Computed values

compound; space group; theory; remark; result
Na₂TeI₆; R3̄, no. 148; r²SCAN shifted to the HSE06 gap + spin-orbit coupling; -; "refractive index at long wavelengths 2.58; electronic permittivity 6.67; refractive index at 589 nm 3.33; birefringence at long wavelengths 0.058; birefringence at 589 nm 0.118; onset of direct absorption at 1 per μm 2.26 eV"
Li4MgGe2S7; Cc; r²SCAN shifted to the HSE06 gap; -; "refractive index at long wavelengths 2.08; electronic permittivity 4.35; refractive index at 589 nm 2.16; birefringence at long wavelengths 0.020; birefringence at 589 nm 0.027; Abbe number 21"
PdPt₂F₉; C2, no. 5; r²SCAN shifted to the HSE06 gap; -; "refractive index at long wavelengths 2.68; electronic permittivity 7.21; refractive index at 589 nm 3.20; birefringence at long wavelengths 0.433; birefringence at 589 nm 2.738; onset of direct absorption at 1 per μm 1.11 eV"
LiMoF₆; C2/m, no. 12; r²SCAN+U shifted to the HSE06 gap; -; "refractive index at long wavelengths 1.60; electronic permittivity 2.57; refractive index at 589 nm 1.65; birefringence at long wavelengths 0.019; birefringence at 589 nm 0.010; onset of direct absorption at 1 per μm 2.26 eV"
MgAgAs-type ErAuSn; -; r²SCAN shifted to the HSE06 gap; 4f levels left out; "refractive index at long wavelengths 4.15; electronic permittivity 17.2; refractive index at 589 nm 5.35; onset of direct absorption at 1 per μm 1.50 eV; calculated onset above band gap 1.31 eV; onset of direct absorption at 10 per μm 1.74 eV"
Tl6In3Br14; P3; r²SCAN+rVV10 shifted to the HSE06 gap; -; "refractive index at long wavelengths 2.14; electronic permittivity 4.58; refractive index at 589 nm 2.19; birefringence at long wavelengths 0.008; birefringence at 589 nm 0.012; onset of direct absorption at 1 per μm 0.93 eV"
C₁₅H₁₀BrNO₂; Cc, no. 9; r²SCAN+rVV10 shifted to the HSE06 gap; -; "refractive index at long wavelengths 1.83; electronic permittivity 3.35; refractive index at 589 nm 1.90; birefringence at long wavelengths 0.378; birefringence at 589 nm 0.471; Abbe number 15"
NaDyTe₂; R3̄m, no. 166; r²SCAN+rVV10 shifted to the HSE06 gap; -; "refractive index at long wavelengths 2.60; electronic permittivity 6.77; refractive index at 589 nm 2.90; birefringence at long wavelengths 0.170; birefringence at 589 nm 0.296; onset of direct absorption at 1 per μm 2.98 eV"